Compound & Space group & Case & Functional & Sphere-integrated magnetic moment of the topmost gadolinium atoms [μ_B] \\
\hline
hexagonal GdTlZn(10-11) surface & No. 194 & outermost layer a half-occupied layer of Gd, subsurface Zn & DFT (r2SCAN) & 7.28 \\
orthorhombic B$_6$Gd$_2$Ru(041) surface & No. 55 & outermost layer B, subsurface 2 B & DFT (r2SCAN) & 7.02 \\